Calculated properties

Task: estimate the PBEsol result for Sr2Au6Ge in Fm-3m.
Answer: unit cell volume (Z = 4) 782.0 Å³ and volume per atom 21.72 Å³

Q: What does rev-vdW-DF2 give for trigonal SnGe₂SeTe₂ in #156?
A: The conventional cell volume (Z = 1) is 165.6 Å³.

Q: What does r²SCAN give for tetragonal Hg₄CdSe₅ in #119?
A: The cell volume V is 588.2 Å³ and the number of formula units Z is 2.

Q: What does r2SCAN+rVV10 give for Sr2MnS3 in Pnma?
A: The unit cell volume (Z = 4) is 569.5 Å³ and the volume per atom is 23.73 Å³.

Q: What does TM give for tetragonal Lu₂MoO₆ in #121?
A: The volume of the conventional unit cell (Z = 2) is 244.7 Å³ and the volume per atom is 13.59 Å³.

Q: What does PBEsol give for LaMnGa in P4/nmm (remark: not the ground state)?
A: The cell volume is 126.6 Å³ and the number of atoms in the cell is 6.

Task: estimate the HSE06 result for orthorhombic Be₃HgS₄ in #65.
Answer: unit cell volume (Z = 2) 233.6 Å³

Task: estimate the r2SCAN+rVV10 result for CuAsTe in C2/c.
Answer: cell volume V 542.2 Å³ and number of formula units Z 8

Task: estimate the r²SCAN result for NbRh6Zn5 in Cmmm.
Answer: volume of the unit cell 329.0 Å³, number of formula units Z 2 and volume per atom 13.71 Å³

Task: estimate the PBEsol result for tetragonal Ta₂Cu in #123.
Answer: unit cell volume (3 atoms) 52.37 Å³ and volume per atom 17.46 Å³

Task: estimate the PBE result for cubic perovskite cesium cadmium fluoride.
Answer: unit-cell volume (5 atoms) 95.76 Å³

Task: estimate the PBE result for CoPtPdNi in Pmmm.
Answer: unit cell volume 53.58 Å³, number of atoms in the cell 4 and volume per atom 13.39 Å³

Task: estimate the SevenNet-l3i5 (machine-learned potential) result for orthorhombic Ti₂ZnO in #63.
Answer: unit cell volume (16 atoms) 209.1 Å³

Task: estimate the AM05 result for antiperovskite Ba3SnO in Pm-3m.
Answer: unit cell volume (Z = 1) 160.0 Å³ and volume per atom 32.01 Å³

Q: What does r²SCAN give for trigonal GaSnO₃ in #162?
A: The cell volume V is 147.5 Å³ and the number of formula units Z is 2.

Q: What does PBEsol give for NaCl-type cesium fluoride?
A: The conventional cell volume (8 atoms) is 211.8 Å³.